Q: What does r2SCAN+rVV10 give for BaBi [P4/mmm]?
A: The unit cell volume is 75.32 Å³ and the number of atoms in the cell is 2.

Task: estimate the HSE06 result for pyrite-type PdF₂.
Answer: unit cell volume (Z = 4) 148.8 Å³

Task: estimate the MACE-MPA-0+D3(BJ) (machine-learned potential) result for tetragonal CdHgSe₂ [I4̄2d].
Answer: unit cell volume 469.1 Å³ and number of formula units Z 4

Q: What does r2SCAN+rVV10 give for monoclinic PbZrO₄ [P2/c]?
A: The unit cell volume is 156.0 Å³ and the number of formula units Z is 2.

Q: What does CHGNet 0.3.0 (machine-learned potential) give for trigonal SrCoPdO₆ [P3̄1c]?
A: The unit cell volume (Z = 2) is 242.6 Å³.

Task: estimate the PBEsol result for YSc3 [Cmcm].
Answer: unit cell volume (16 atoms) 406.6 Å³

Task: estimate the LDA result for Al2B2P3N [P3m1].
Answer: unit cell volume (8 atoms) 103.7 Å³

Task: estimate the LDA result for Ba3CaN2O [P4/mmm].
Answer: unit cell volume (Z = 1) 162.1 Å³

Q: What does HSE06 give for Sr2PbSnO [P4/mmm]?
A: The unit cell volume is 131.7 Å³ and the number of formula units Z is 1.

Task: estimate the r2SCAN result for orthorhombic PrCoSb₃ [Pbcm].
Answer: unit cell volume (40 atoms) 964.0 Å³

Q: What does r2SCAN+D3(BJ) give for triclinic C₆H₁₂Se₂ [P1̄]?
A: The unit cell volume (40 atoms) is 414.6 Å³ and the volume per atom is 10.36 Å³.

Task: estimate the LAK result for tetragonal KNaMg₂Bi₂ [P4mm].
Answer: unit cell volume 195.2 Å³ and number of atoms in the cell 6